DFT results

Formula & Symmetry & Theory & Result \\
\hline
K2ClI & P4/mmm & PBEsol & unit cell volume 150.3 Å³; number of atoms in the cell 4 \\
NaSrSmCl$_6$ & #163 & r2SCAN+rVV10 & unit cell volume 520.6 Å³; number of atoms in the cell 18 \\
Sr$_2$AsCl & #166 & SevenNet-l3i5 (machine-learned potential) & unit cell volume (hexagonal axes, 12 atoms) 382.3 Å³; volume per atom 31.86 Å³ \\
SrSn$_2$P$_2$ & #164 & PET-OMat-S (machine-learned potential) & unit cell volume (Z = 1) 138.3 Å³; volume per atom 27.66 Å³ \\
HfTiC & #65 & PET-MAD-S 1.6 (machine-learned potential) & unit cell volume (Z = 4) 174.7 Å³ \\
alpha-Bi$_2$Ti$_4$O$_{11}$ & - & r²SCAN & unit cell volume 836.4 Å³; number of atoms in the cell 68; volume per atom 12.30 Å³ \\
Ho$_3$Ru$_2$Ge$_3$ & #63 & r2SCAN+rVV10 & unit cell volume (Z = 4) 622.1 Å³; volume per atom 19.44 Å³ \\
CaNiZn & #74 & PBEsol & unit cell volume (Z = 4) 200.2 Å³ \\